[r2SCAN+rVV10] alpha-UO2(OH)2, at 300 K: κL,a = 8.4 W/(m K), phonon thermal conductivity along b = 5.8 W/(m K), κph ∥ c = 7.1 W/(m K)
[r2SCAN] BaSi(PO4)2 in C2/m, at 600 K: lattice contribution to the thermal conductivity = 2.9 W/(m K), isotopically pure lattice thermal conductivity = 2.9 W/(m K), polycrystalline lattice thermal conductivity (100 nm grain size) = 2.7 W/(m K), phonon thermal diffusivity Dph = 1.0 mm²/s, CV per unit volume = 2.81 MJ/(m³ K), heat-capacity-weighted anharmonic phonon linewidth as a percentage of frequency = 3.8